## MoNb<sub>2</sub> (Cmcm, #63)
hybrid DFT (HSE06) results
minimum optical phonon frequency ω<sub>min</sub> at the Γ point (imaginary modes negative): 139.9 cm^-1

## Pb<sub>5</sub>SiC<sub>2</sub> (R3m, #160)
DFT (PBEsol) results
mean atomic volume: 24.7 Å^3/atom

## ordered Sr<sub>0.25</sub>Ca<sub>0.75</sub>CrO<sub>2</sub> (Pmm2, #25)
r²SCAN+U results
density: 4.22 g/cm3
energy above the lowest-energy combination of other phases: 128 meV atom⁻¹

## amorphous Ta76Si24 oxide
r²SCAN+rVV10 results
remark: a learned potential made the glass
Cahill–Pohl κ<sub>min</sub> at 300 K: 0.77 W m-1 K-1
high-temperature minimum thermal conductivity (Cahill model): 0.83 W m-1 K-1
longitudinal sound velocity v<sub>l</sub>: 4.14 km s⁻¹
shear wave speed: 2.34 km s⁻¹

## Co3Pt3Ni (R3m), (11-20) surface, 5.3 Å film
DFT (PBEsol) results
magnetic moment per atom: 1.06 μB/atom

## (101) Pd<sub>5</sub>Sc<sub>4</sub>Ca surface (P4/mmm, #123), Sc termination above Pd
DFT (r2SCAN) results
specific surface energy: 1.58 J m-2

## stannite SnBeCu<sub>2</sub>S<sub>4</sub>, mobile electrons
r²SCAN with spin–orbit coupling results
remark: The undoped crystal's own electrons and holes change the coefficient by 10 μV/K or more up to 10¹⁸ per cm³ at 600 K and up to 10¹⁹ at 900 K, and the second set's often at heavier doping and lower temperature too. Those values hang on the gap, and on giving electrons and holes the same relaxation time. r2SCAN usually makes a gap too narrow. HSE06 gives these bands a gap of 1.16 eV
largest ratio of power factor to scattering time at 300 K: 7.6 ×10¹⁰ W/(m K² s)
largest ratio of power factor to scattering time at 600 K: 21 ×10¹⁰ W/(m K² s)
largest ratio of power factor to scattering time at 900 K: 36 ×10¹⁰ W/(m K² s)

## Mo<sub>2</sub>CoSb<sub>2</sub>O<sub>10</sub> (C2/c, #15)
r²SCAN+U results
elastic tensor component C<sub>44</sub>: 40.1 GPa
elastic tensor component C<sub>55</sub>: 31.5 GPa
elastic tensor component C<sub>66</sub>: 10.3 GPa
elastic tensor component C<sub>15</sub>: 4.6 GPa
elastic tensor component C<sub>25</sub>: 5.9 GPa
elastic tensor component C<sub>35</sub>: 0.8 GPa